Calculated properties

Calculations on Mg2ScCr3Se8 (R-3m) with DFT-r2SCAN (remark: without scattering by spins) yield a κ_ph,a (300 K, r2SCAN BTE) of 9.12 W/m-K, a κ_ph(300 K) parallel to b from the Peierls–Boltzmann equation at the r²SCAN level of 9.12 W/m-K, a lattice thermal conductivity along [001] at room temperature obtained by solving the BTE with r2SCAN force constants of 9.76 W/m-K, a directionally averaged lattice thermal conductivity κ_l at room temperature for a monoisotopic composition (Peierls–Boltzmann equation, r2SCAN) of 9.56 W/m-K and a r2SCAN Boltzmann-transport lattice thermal conductivity κ_l along the best-conducting direction at room temperature of 9.76 W/m-K.

Calculations on SrZrN₂ (R3̄m) with DFT-r2SCAN yield a κ_ph,a (300 K, r2SCAN BTE) of 4.86 W/m-K, a κ_ph(300 K) parallel to b from the Peierls–Boltzmann equation at the r²SCAN level of 4.86 W/m-K, a lattice thermal conductivity along [001] at room temperature obtained by solving the BTE with r2SCAN force constants of 3.63 W/m-K, a Λ_50 at room temperature (phonon BTE, r2SCAN) of 5.1 nm, a directionally averaged lattice thermal conductivity κ_l at room temperature for a monoisotopic composition (Peierls–Boltzmann equation, r2SCAN) of 4.47 W/m-K and a Γ_4ph/Γ_total of heat-carrying phonons at room temperature (r2SCAN, BTE) of 24.0 %.

Calculations on Sr₆CaSn(BO₃)₆ (R3̄) with DFT-r2SCAN yield a κ_ph,a (300 K, r2SCAN BTE) of 1.57 W/m-K, a κ_ph(300 K) parallel to b from the Peierls–Boltzmann equation at the r²SCAN level of 1.57 W/m-K, a lattice thermal conductivity along [001] at room temperature obtained by solving the BTE with r2SCAN force constants of 1.90 W/m-K, a Λ_50 at room temperature (phonon BTE, r2SCAN) of 19.2 nm, a directionally averaged lattice thermal conductivity κ_l at room temperature for a monoisotopic composition (Peierls–Boltzmann equation, r2SCAN) of 1.69 W/m-K and a Γ_4ph/Γ_total of heat-carrying phonons at room temperature (r2SCAN, BTE) of 11.6 %.

With r²SCAN+rVV10, we obtain for Mg2Ga2Te5 (P-3m1) a κ_ph,a (300 K, r2SCAN BTE) of 3.85 W/m-K, a κ_ph(300 K) parallel to b from the Peierls–Boltzmann equation at the r²SCAN level of 3.85 W/m-K, a lattice thermal conductivity along [001] at room temperature obtained by solving the BTE with r2SCAN force constants of 0.80 W/m-K, a Λ_50 at room temperature (phonon BTE, r2SCAN) of 19.7 nm, a directionally averaged lattice thermal conductivity κ_l at room temperature for a monoisotopic composition (Peierls–Boltzmann equation, r2SCAN) of 2.88 W/m-K and a Γ_4ph/Γ_total of heat-carrying phonons at room temperature (r2SCAN, BTE) of 14.2 %.